Computed values

1. CsYZnTe3 (Cmcm, orthorhombic): HSE06+D3 conventional cell volume (Z = 4) 807.6 Å³
2. CdP4 (P2_1/c, monoclinic): r2SCAN+rVV10 conventional cell volume 204.0 Å³, number of formula units Z 2
3. CaRh4In6 (I-42m, tetragonal): DFT-r2SCAN conventional cell volume 472.8 Å³, number of atoms in the cell 22
4. ZnBeSi2N4 (I-4, tetragonal): DFT-r2SCAN conventional cell volume 148.5 Å³, number of atoms in the cell 16
5. TaAu2 (Immm, orthorhombic): DFT-r2SCAN conventional cell volume (Z = 2) 103.0 Å³
6. WAlS4 (Cmmm, orthorhombic): DFT-PBEsol conventional cell volume 223.0 Å³, number of atoms in the cell 12
7. Pb3(B3O7)(NO3) (Pnma, orthorhombic): r2SCANh conventional cell volume (68 atoms) 920.7 Å³
8. MoSeTe (P3m1, trigonal): rev-vdW-DF2 conventional cell volume (Z = 4) 275.6 Å³, volume per atom 22.97 Å³
9. HfTa3Fe8 (R3m, rhombohedral): DFT-r2SCAN conventional cell volume (hexagonal axes) 491.8 Å³, number of formula units Z 3, volume per atom 13.66 Å³
10. tetragonal LaOCl (P4/nmm): LAK conventional cell volume 121.1 Å³, number of formula units Z 2
11. BaCaZn2Al2 (P-3m1, trigonal): DFT-r2SCAN conventional cell volume (6 atoms) 151.3 Å³
12. Cu2ZnSnS4 (Aem2, orthorhombic): DFT-PBEsol conventional cell volume (32 atoms) 628.3 Å³
13. LiHP2O6 (C2/c, monoclinic): DFT-r2SCAN conventional cell volume 473.2 Å³, number of formula units Z 4, volume per atom 11.83 Å³
14. PbCdSnTeSe2 (Cm, monoclinic): DFT-PBEsol conventional cell volume 655.0 Å³, number of atoms in the cell 24
15. Pd7Ag2 (P-31m): DFT-r2SCAN conventional cell volume 138.5 Å³, number of formula units Z 1, volume per atom 15.39 Å³
16. RbCaSbI6 (P312, trigonal): DFT-r2SCAN conventional cell volume (Z = 1) 438.0 Å³
17. scheelite-type CaMoO4 (I41/a): DFT-r2SCAN conventional cell volume (Z = 4) 312.4 Å³, volume per atom 13.02 Å³
18. RaAtF (P4/nmm, tetragonal): r2SCAN+rVV10 conventional cell volume 192.4 Å³, number of atoms in the cell 6
19. PtCuPTe2 (Cmc2_1, orthorhombic): r2SCAN-L conventional cell volume (Z = 4) 438.6 Å³
20. In2AlN3 (I-4m2, tetragonal): DFT-r2SCAN conventional cell volume 164.3 Å³, number of formula units Z 2, volume per atom 13.69 Å³
21. S (Cc, monoclinic): r2SCAN+rVV10 conventional cell volume (20 atoms) 597.4 Å³
22. Tl2TcBr6 (Fm-3m, cubic): r2SCAN+rVV10 conventional cell volume (Z = 4) 1070 Å³
23. Ru3Cu2Al5 (P2/m, monoclinic): DFT-PBEsol conventional cell volume (Z = 1) 130.6 Å³
24. Mg2Cd3Hg3S8 (P222, orthorhombic): vdW-DF-cx conventional cell volume 400.2 Å³, number of formula units Z 1, volume per atom 25.01 Å³